According to PBE, dicobalt boride (Co2B) in I4/mcm has a unit cell volume of 104.2 Å³ and a number of formula units Z of 4. At the r2SCAN+rVV10 level, PbLu2Te4 in P2/m shows a unit cell volume of 238.6 Å³ and a number of formula units Z of 1. At the r2SCAN+SOC level, LaRu2P2 in Fmmm shows a volume of the unit cell (Z = 4) of 356.1 Å³. At the HSE06 level, W-phase MgYZn2 shows a volume of the unit cell (16 atoms) of 320.1 Å³. According to optB88-vdW, cubic perovskite cesium calcium fluoride in Pm-3m has a unit cell volume (5 atoms) of 93.96 Å³. According to PBEsol, Sr2IrCd in Cm has a unit cell volume of 272.8 Å³ and a number of formula units Z of 2. According to r2SCAN, Li4MnNbW2O12 in P1 has a unit cell volume of 203.6 Å³ and a number of atoms in the cell of 20. At the HISS level, La2W4Pb2SiGeC2 in I4mm shows a cell volume of 436.2 Å³ and a number of formula units Z of 2. At the r2SCAN level, YNiAl2 in Cmcm shows a cell volume of 283.7 Å³ and a number of atoms in the cell of 16. At the rev-vdW-DF2 level, Fe7Ru in P-6m2 shows a cell volume (Z = 1) of 84.05 Å³. At the PBEsol level, NiZnAs in Pmn21 shows a cell volume V of 171.9 Å³ and a number of atoms in the cell of 12. At the r2SCAN+rVV10 level, CuAu-type MgIn shows a volume of the conventional unit cell (2 atoms) of 44.78 Å³. According to r2SCAN+rVV10, Li2BeSe2 in Ibam has a conventional cell volume (Z = 4) of 338.8 Å³. According to MACE-MPA-0 (machine-learned potential), BeCu3S4 in P-43m has a volume of the conventional unit cell of 137.3 Å³ and a number of formula units Z of 1. At the r2SCAN level, Fr5Cu4O9 in Immm shows a unit cell volume (Z = 2) of 854.6 Å³. At the r2SCAN+rVV10 level, Cs3NpBr6 in P2_1/c shows a unit cell volume of 866.4 Å³ and a number of atoms in the cell of 20. At the BEEF-vdW level, AuSnBi in I4mm shows a unit-cell volume of 160.1 Å³ and a number of formula units Z of 2. According to r2SCAN, Ir3InN in Pm-3m has a volume of the unit cell (Z = 1) of 70.55 Å³. At the r2SCAN level, Lu3SnB in Pm-3m shows a cell volume (5 atoms) of 114.5 Å³. According to PBE, Sc2ZnSi in P4/mmm has a unit cell volume (Z = 1) of 72.93 Å³. At the r2SCAN level, PbCd2Se2Te in Immm shows a volume of the unit cell of 325.2 Å³ and a number of atoms in the cell of 12. At the r2SCAN level, Nb2S in P4/nmm shows a cell volume V of 105.9 Å³ and a number of atoms in the cell of 6. At the PBE level, zinc silicon phosphide (ZnSiP2) in Fdd2 shows a cell volume of 619.8 Å³ and a number of atoms in the cell of 32. According to HSE06, Ir5Ni in P4/mmm has a volume of the conventional unit cell of 80.51 Å³ and a number of atoms in the cell of 6. At the HISS level, InAl3N3Sb in Cm shows a cell volume V of 256.9 Å³ and a number of atoms in the cell of 16. At the PBEsol level, strontium titanium oxide (SrTiO3) in P4mm shows a conventional cell volume (5 atoms) of 58.87 Å³. At the r2SCAN+rVV10 level, LiNa3I4 in I-42m shows a unit cell volume (16 atoms) of 642.5 Å³. At the MACE-MPA-0 (machine-learned potential) level, BaNi2Bi2O8 in R-3 (remark: doubtful: it relaxed to a cell whose proportions differ from the given one's by over 8%) shows a volume of the conventional unit cell (hexagonal axes, Z = 3) of 625.9 Å³. At the r2SCAN level, Ag2PdSn in P4/mmm shows a unit cell volume of 70.92 Å³ and a number of formula units Z of 1. According to PBE, AgVO3 in R32 has a unit-cell volume (hexagonal axes, 45 atoms) of 1340 Å³. At the r2SCAN level, Ni2GaBi2 in P-3m1 shows a unit-cell volume (5 atoms) of 107.6 Å³ and a volume per atom of 21.52 Å³. According to r2SCAN, LiHfIrPb in F-43m has a cell volume V (Z = 4) of 276.3 Å³.